{"compound": "tetragonal Li₂HgSiO₄", "space_group": "I-42m", "method": "r2SCAN", "m*_DOS (electrons) [m₀]": 0.37, "effective density of states at the conduction band edge at room temperature [cm^-3]": 5.6e+18, "energy difference between the first and second conduction bands [eV]": 4.56, "mh [m₀]": 1.6, "hole DOS mass mdh [m₀]": 4.7, "effective density of states for holes at room temperature [cm^-3]": 2.6e+20}
{"compound": "InGaAs (In content 43.75%)/InP heterojunction on a (001) InP substrate", "method": "HSE06 + SOC", "conduction band offset of the second layer with respect to the first layer [eV]": 0.303, "valence band offset of the first layer with respect to the second layer [eV]": 0.454, "calculated bandgap of the first layer [eV]": 0.627, "calculated bandgap of the second layer [eV]": 1.384}